First-principles data

| compound | symmetry | case | method | remark | result |
|---|---|---|---|---|---|
| Ta2Ni9Ag | P4/mmm | - | r²SCAN | - | Ta 5d electron count per atom (filled states) 4.1; centre of gravity of the occupied Ta 5d states with respect to the Fermi energy -3.66 eV; Ni 3d electron count per atom (filled states) 8.8; centre of gravity of the occupied Ni 3d states with respect to the Fermi energy -2.10 eV; Ag 4d electron count per atom (filled states) 9.8; centre of gravity of the occupied Ag 4d states with respect to the Fermi energy -5.11 eV |
| MnTi2GeO6 | R3 | temperature: 300 K | r²SCAN+U | - | κL along a in a single 100 nm grain 2.2 W/mK; phonon thermal conductivity in the b direction inside one 100 nm grain 2.2 W/mK; κL along c in a single 100 nm grain 0.93 W/mK |
| NaO2F2 | C2/m | - | PBEsol+D3(BJ) | doubtful: it includes the strain energy of another functional's geometry | E_form -1.12 eV/atom |
| La2FeGeO6 | P-1 | - | r²SCAN+U | - | Vzz at the La nucleus 9.63 ×10²¹ V/m²; electric field gradient asymmetry η at the lanthanum nucleus 0.76; modulus of the lanthanum nuclear quadrupole coupling e²Qq/h 48.0 MHz; La NQR frequency ν_NQR (highest line) 9.65 MHz; Vzz at the Fe nucleus 15.7 ×10²¹ V/m²; electric field gradient asymmetry η at the iron nucleus 0.32 |